DFT results

Within GFN1-xTB (tight binding), PtS [P42/mmc] (+1.5% shear strain between [001] and [100]) (remark: doubtful: it relaxed to a cell whose proportions differ from the given one's by over 8%) is found to have an elastic strain energy of 0.234 meV/atom and a shearing stress of 0.268 GPa.
Within EAM (force field), PdCo2Pt5Ni2 [P2/m] (+1% uniaxial strain along [100]) is found to have an elastic strain energy of 0.755 meV/atom and an axial stress under uniaxial loading (tensile positive) of 1.830 GPa.
the cadmium mercury zinc telluride Cd3Hg2ZnTe6 [P3m1] (+2.4% biaxial strain in (0001), no Poisson relaxation) was studied in HSE06 (remark: doubtful: two programs disagree under PBEsol), where its elastic strain energy equals 10.27 meV/atom.
Sn [Cmcm] (+1.5% biaxial strain in the (001) plane) was studied in HSE06, where its elastic strain energy equals 4.610 meV/atom and its ⟨σ_∥⟩ (tension positive) equals 1.271 GPa.
t-lanthanum niobate (+1.5% axial strain in the [001] direction) was studied in SOGGA, where its elastic strain energy equals 1.054 meV/atom and its axial stress under uniaxial loading (tensile positive) equals 1.893 GPa.
ordered Hf0.5Zr0.5Ta2MoC3 [Pm] (-0.75% biaxial strain parallel to (010)) was studied in MACE-MPA-0 (machine-learned potential), where its elastic strain energy equals 2.296 meV/atom and its ⟨σ_∥⟩ (tension positive) equals -3.967 GPa.
the Co-Pd-Ni compound CoPdNi [Imm2] (-1.6% biaxial strain parallel to (001)) was studied in EAM (force field), where its elastic strain energy equals 4.713 meV/atom and its ⟨σ_∥⟩ (tension positive) equals -3.794 GPa.
Within PET-OMat-S (machine-learned potential), AgAlS2 [P3m1] (+1% uniaxial strain along [11-20], other dimensions held) (remark: doubtful: this method may have relaxed the cell to another structure than the given one) is found to have an elastic strain energy of 0.101 meV/atom and an axial stress under uniaxial loading (tensile positive) of 0.527 GPa.
Within PET-OMat-S (machine-learned potential), the zirconium titanium silicide ZrTiSi [I4/mmm] (+2.4% biaxial strain in (001), no Poisson relaxation) is found to have an elastic strain energy of 17.11 meV/atom and a ⟨σ_∥⟩ (tension positive) of 6.082 GPa.
Within HSE06, Si5CGe4 [I-4m2] (+3.6% shear strain between [110] and [001]) is found to have an elastic strain energy of 6.353 meV/atom and a shearing stress of 3.018 GPa.
Within r2SCAN, cubic antiperovskite Ca3GeO [Pm-3m] (-0.75% axial strain in the [001] direction) is found to have an elastic strain energy of 0.493 meV/atom and an axial stress under uniaxial loading (tensile positive) of -1.023 GPa.
211 MAX phase vanadium aluminum carbide (-1% biaxial strain parallel to (10-10)) was studied in PET-OMAD-S (machine-learned potential), where its elastic strain energy equals 2.534 meV/atom and its ⟨σ_∥⟩ (tension positive) equals -3.721 GPa.
Within PET-OMat-S (machine-learned potential), the lanthanum cobalt germanide LaCoGe3 [I4mm] (+2% biaxial strain in (001), no Poisson relaxation) is found to have an elastic strain energy of 10.03 meV/atom and a ⟨σ_∥⟩ (tension positive) of 4.016 GPa.
Within MACE-MPA-0 (machine-learned potential), 2H-BaNiO3 [P63/mmc] (-0.75% biaxial strain in the (10-10) plane) is found to have an elastic strain energy of 1.042 meV/atom and a ⟨σ_∥⟩ (tension positive) of -1.631 GPa.
Within MACE-MPA-0 (machine-learned potential), the Mn-Co-Sn-Pb compound Mn4Co8SnPb3 [Pm-3m] (+0.8% axial strain in the [001] direction) is found to have an elastic strain energy of 0.273 meV/atom and an axial stress under uniaxial loading (tensile positive) of 0.762 GPa.
the silver gold gallium selenide AgAuGa2Se4 [I-4] (+0.75% axial strain in the [100] direction) was studied in SevenNet-l3i5 (machine-learned potential), where its elastic strain energy equals 0.115 meV/atom and its axial stress under uniaxial loading (tensile positive) equals 0.212 GPa.
cubic perovskite strontium stannate (-1.5% biaxial strain parallel to (111)) was studied in rigid-ion Morse (force field), where its elastic strain energy equals 5.886 meV/atom and its ⟨σ_∥⟩ (tension positive) equals -4.764 GPa.
Within r2SCAN, cadmium cyanamide [I-42d] (+1.5% biaxial strain in (100), no Poisson relaxation) is found to have an elastic strain energy of 3.869 meV/atom and a ⟨σ_∥⟩ (tension positive) of 2.416 GPa.
ordered ZnSe0.6S0.2Te0.2 [Cm] (+2% biaxial strain in (001), no Poisson relaxation) was studied in Stillinger-Weber (force field), where its elastic strain energy equals 9.990 meV/atom and its ⟨σ_∥⟩ (tension positive) equals 3.304 GPa.
Within SCAN+rVV10, half-Heusler TaIrGe (+2% biaxial strain parallel to (110)) is found to have an elastic strain energy of 16.15 meV/atom and a ⟨σ_∥⟩ (tension positive) of 7.369 GPa.
Within PET-OMAD-S+D3(BJ) (machine-learned potential), Ga2AlNP2 [I-4m2] (+1.5% axial strain in the [001] direction) is found to have an elastic strain energy of 0.937 meV/atom and an axial stress under uniaxial loading (tensile positive) of 1.308 GPa.
Cu2CdSnSSe3 [Cm] (+1% uniaxial strain along [010]) was studied in MACE-MPA-0 (machine-learned potential), where its elastic strain energy equals 0.431 meV/atom and its axial stress under uniaxial loading (tensile positive) equals 0.568 GPa.
hexagonal-diamond Ge [P63/mmc] (-1.2% biaxial strain in the (11-20) plane) was studied in PBEsol, where its elastic strain energy equals 3.299 meV/atom and its ⟨σ_∥⟩ (tension positive) equals -1.933 GPa.
CrCo8 [I4/mmm] (+2.4% uniaxial strain along [100]) was studied in SevenNet-0 (machine-learned potential), where its elastic strain energy equals 2.417 meV/atom and its axial stress under uniaxial loading (tensile positive) equals 2.989 GPa.